Within DFT (r2SCAN), PdAlCr$_4$S$_8$ in I$\bar{4}$m2 (at 300 K) is found to have a lattice contribution to the thermal conductivity of 9.1 W/m-K, a κ$_L$ (isotopically pure) of 9.3 W/m-K, a lattice thermal conductivity at a grain size of 100 nm of 4.4 W/m-K, a lattice thermal diffusivity α$_L$ of 4.5 mm²/s, a ρc_v of 2.03 MJ/(m³ K) and an anharmonic phonon line width in % of frequency (heat-capacity-weighted average) of 0.65. Within DFT (r2SCAN), YOF in Pnma (at 300 K) is found to have a lattice contribution to the thermal conductivity parallel to a of 7.4 W/m-K, a b-axis lattice thermal conductivity of 9.0 W/m-K and a lattice thermal conductivity κ$_l$ in the c direction of 7.5 W/m-K. genthelvite (Zn$_4$Be$_3$Si$_3$O$_{12}$S) (at 300 K) was studied in DFT (r2SCAN), where its lattice contribution to the thermal conductivity equals 19 W/m-K, its κ$_L$ (isotopically pure) equals 20 W/m-K, its lattice thermal conductivity at a grain size of 100 nm equals 6.2 W/m-K, its lattice thermal diffusivity α$_L$ equals 8.3 mm²/s, its ρc_v equals 2.31 MJ/(m³ K) and its anharmonic phonon line width in % of frequency (heat-capacity-weighted average) equals 1.1. BaThP₂O₈ in C2/c (absolute temperature 300 K) was studied in DFT (r2SCAN), where its lattice contribution to the thermal conductivity parallel to a equals 1.1 W/m-K, its b-axis lattice thermal conductivity equals 1.7 W/m-K and its lattice thermal conductivity κ$_l$ in the c direction equals 1.4 W/m-K. Within r²SCAN+rVV10, BaSrTeSe in R3m (at 600 K) is found to have a lattice contribution to the thermal conductivity parallel to a of 2.3 W/m-K, a b-axis lattice thermal conductivity of 2.3 W/m-K and a lattice thermal conductivity κ$_l$ in the c direction of 2.6 W/m-K. Within r²SCAN+rVV10, defect chalcopyrite cadmium gallium selenide (at 300 K) is found to have a lattice contribution to the thermal conductivity of 4.8 W/m-K, a κ$_L$ (isotopically pure) of 4.9 W/m-K, a lattice thermal conductivity at a grain size of 100 nm of 2.5 W/m-K, a lattice thermal diffusivity α$_L$ of 3.1 mm²/s, a ρc_v of 1.54 MJ/(m³ K) and an anharmonic phonon line width in % of frequency (heat-capacity-weighted average) of 0.95. As2Se3 in C2/m (at 300 K) was studied in r²SCAN+rVV10, where its lattice contribution to the thermal conductivity equals 1.3 W/m-K, its κ$_L$ (isotopically pure) equals 1.3 W/m-K, its lattice thermal conductivity at a grain size of 100 nm equals 1.1 W/m-K, its lattice thermal diffusivity α$_L$ equals 0.81 mm²/s, its ρc_v equals 1.65 MJ/(m³ K) and its anharmonic phonon line width in % of frequency (heat-capacity-weighted average) equals 4.9. When As2Se3 (phase not stated) is measured, the thermal conductivity is 1.4 W/(m K) (298 K). Al$_5$P$_3$S$_3$ in Pmm2 (at 300 K) was studied in DFT (r2SCAN), where its lattice contribution to the thermal conductivity equals 26 W/m-K, its κ$_L$ (isotopically pure) equals 27 W/m-K, its lattice thermal conductivity at a grain size of 100 nm equals 12 W/m-K, its lattice thermal diffusivity α$_L$ equals 16 mm²/s, its ρc_v equals 1.61 MJ/(m³ K) and its anharmonic phonon line width in % of frequency (heat-capacity-weighted average) equals 0.53. chalcopyrite cadmium silicon arsenide in I$\bar{4}$2d (at 300 K) was studied in DFT (r2SCAN), where its lattice contribution to the thermal conductivity equals 7.7 W/m-K, its κ$_L$ (isotopically pure) equals 7.8 W/m-K, its lattice thermal conductivity at a grain size of 100 nm equals 3.0 W/m-K, its lattice thermal diffusivity α$_L$ equals 4.9 mm²/s, its ρc_v equals 1.58 MJ/(m³ K) and its anharmonic phonon line width in % of frequency (heat-capacity-weighted average) equals 0.99. La3BeInS7 in P63 (at 300 K) was studied in DFT (r2SCAN), where its lattice contribution to the thermal conductivity equals 1.8 W/m-K, its κ$_L$ (isotopically pure) equals 1.8 W/m-K, its lattice thermal conductivity at a grain size of 100 nm equals 1.2 W/m-K, its lattice thermal diffusivity α$_L$ equals 1.1 mm²/s, its ρc_v equals 1.62 MJ/(m³ K) and its anharmonic phonon line width in % of frequency (heat-capacity-weighted average) equals 2.6. Within r²SCAN+U, mullite-type GdMn$_2$O$_5$ (at 300 K) is found to have a lattice contribution to the thermal conductivity parallel to a of 9.1 W/m-K, a b-axis lattice thermal conductivity of 12 W/m-K and a lattice thermal conductivity κ$_l$ in the c direction of 14 W/m-K. Within r²SCAN+rVV10, Cu$_2$GaAlTe$_4$ in I$\bar{4}$2m (at 600 K) is found to have a lattice contribution to the thermal conductivity of 5.4 W/m-K, a κ$_L$ (isotopically pure) of 5.4 W/m-K, a lattice thermal conductivity at a grain size of 100 nm of 2.9 W/m-K, a lattice thermal diffusivity α$_L$ of 3.5 mm²/s, a ρc_v of 1.52 MJ/(m³ K) and an anharmonic phonon line width in % of frequency (heat-capacity-weighted average) of 2.9.